r2SCAN gives ZrCoGa₅ in #123 an elastic tensor component C11 of 225 GPa, an elastic tensor component C12 of 47.9 GPa, an elastic tensor component C13 of 78.2 GPa, an elastic tensor component C33 of 220 GPa, an elastic tensor component C44 of 56.0 GPa and an elastic tensor component C66 of 57.9 GPa.